Computed values

Compound & Space group & Method & Electronic permittivity & Ionic permittivity & Refractive index & Birefringence & Reflectance below the gap & Electronic polarisability [Å³ per formula unit] \\
\hline
CsErCdTe₃ & Cmcm & r²SCAN and r²SCAN+rVV10 & 6.07 & 5.64 & 2.46 & 0.415 & 0.179 & 32.8 \\